First-principles data

r2SCAN+rVV10 predicts that In7Ta4F24 [P-1] has a density of 5.62 g/cm³, an energy above competing phases of 41 meV/atom, a cohesive energy of 4.92 eV/atom and a states at Fermi level of 0.06 per eV per atom.
When Sb (A7, R-3m) is measured, the density is 6.62 g/cm³. When Sb (R-3m) is measured, the cohesive energy is 62 kcal/mol. r2SCAN+rVV10 predicts that bcc Sb has a density of 7.63 g/cm³, a cohesive energy of 2.48 eV/atom and a states at Fermi level of 0.589 per eV per atom.
r2SCAN predicts that MgZnSi2P4 [C2] has a density of 2.82 g/cm³, an energy above competing phases of 10 meV/atom and a cohesive energy of 3.72 eV/atom.
r2SCAN+rVV10 predicts that K2ZnBr4 [#11] has a density of 3.44 g/cm³, an energy above competing phases of -17 meV/atom and a cohesive energy of 2.95 eV/atom.